First-principles data

Q: What does r²SCAN give for LiScTeS4 [Imma]?
A: The energy above hull is 42 meV/atom, the cohesive energy is 3.93 eV/atom, the density is 3.26 g/cm³ and the formation energy with spin-orbit coupling is -1.108 eV/atom.

Q: What does r²SCAN give for Lu$_{2}$NS [No. 194]?
A: The net magnetic moment is 0.00 μB per atom.

Task: estimate the HSE06 + spin-orbit coupling result for hole-type charge carriers in Ba$_{3}$Co(CN)$_{3}$ [No. 176].
Answer: Seebeck coefficient at 600 K (doping 1e+18 per cm³) 734 μV/K, Seebeck coefficient at 600 K (doping 1e+19 per cm³) 535 μV/K, Seebeck coefficient at 600 K (doping 1e+20 per cm³) 337 μV/K and Seebeck coefficient at 600 K (doping 1e+21 per cm³) 136 μV/K

Task: estimate the r²SCAN result for YRu$_{4}$P$_{3}$ [No. 123].
Answer: unscreened plasma energy of free electrons 4.59 eV, least unscreened plasma energy over polarisations 4.34 eV, lowest plasmon 21.07 eV, sunlight absorbed by an opaque piece 44 %, daylight through a 10 nm film 28 % and width of hyperbolic range 0.00 eV

Q: What does PET-OMAD-S (machine-learned potential) give for Ca$_{3}$Sn$_{2}$PbTe$_{6}$ [No. 12] (+1% biaxial strain in (001), no Poisson relaxation) (remark: without LO-TO splitting)?
A: The highest zone-center phonon frequency is 160 cm⁻¹.

Task: estimate the HSE result for AgNi$_{2}$TeO$_{6}$ [No. 1].
Answer: sizes of the largest moments within atomic spheres (Ni) 1.71 μB, sizes of the largest moments within atomic spheres (Ag) 0.49 μB and sizes of the largest moments within atomic spheres (O) 0.15 μB

Task: estimate the HSE result for KPaUO$_{6}$ [No. 74].
Answer: theoretical least direct gap 3.88 eV, theoretical band gap with spin-orbit coupling 3.41 eV and theoretical least direct gap with spin-orbit coupling 3.50 eV

Task: estimate the r²SCAN result for Zr$_{5}$Bi$_{3}$S [No. 193].
Answer: quadrupole coupling size (S) 3.76 MHz and highest NQR line (S) 1.88 MHz

Q: What does r²SCAN+U give for SrFeF5 [Cm]?
A: The largest spin moment within a sphere is 4.02 μB.

Q: What does r²SCAN give for TiV$_{3}$Mo$_{4}$ [No. 123]?
A: The electrons per atom (filled shells, Ti 3d) is 2.9, the band centre from the Fermi level (filled shells, Ti 3d) is -1.54 eV, the electrons per atom (filled shells, V 3d) is 3.9, the band centre from the Fermi level (filled shells, V 3d) is -1.53 eV, the electrons per atom (filled shells, Mo 4d) is 5.4 and the band centre from the Fermi level (filled shells, Mo 4d) is -2.01 eV.

Q: What does TASK give for the (101) surface of La3Ag2Zn [P4/mmm] (10.6 Å film)?
A: The work function is 2.39 eV.

Q: What does r²SCAN give for BaZrV$_{2}$O$_{8}$ [No. 164]?
A: The gap slope with pressure is 12.9 meV/GPa, the theoretical gap slope with log volume is -0.88 eV, the theoretical least direct gap slope with log volume is -0.88 eV and the hydrostatic bulk modulus is 68.5 GPa.